Crystal; Symmetry; Case; Theory; Remark; Result
Ba2PdZn; R3m; -; r²SCAN+rVV10; -; "mean Bader charge (Ba) 0.78 e; mean Bader charge (Pd) -1.24 e; mean Bader charge (Zn) -0.32 e"
triclinic NiIn₂Se₄; P1, triclinic; at 300 K; r²SCAN+rVV10; -; "lattice thermal conductivity within one 100 nm grain (a) 1.4 W/(m K); lattice thermal conductivity within one 100 nm grain (b) 1.4 W/(m K); lattice thermal conductivity within one 100 nm grain (c) 1.5 W/(m K)"
trigonal HfMnSb₂; P-3m1, trigonal; -; r²SCAN; -; "field gradient Vzz (Hf) -14.1 ×10²¹ V/m²; field gradient's asymmetry (Hf) 0.00; quadrupole coupling size (Hf) 1151 MHz; highest NQR line (Hf) 247 MHz; field gradient Vzz (Mn) -3.03 ×10²¹ V/m²; field gradient's asymmetry (Mn) 0.00"
monoclinic CuGaTeS; Cc, monoclinic; Tm atom occupying a Cu lattice site; r²SCAN with HSE06 band edges; "further charges may be stable; 4f levels left out"; "transition level above valence band (+2/0) 0.86 eV; transition level below conduction band (+2/0) 0.76 eV"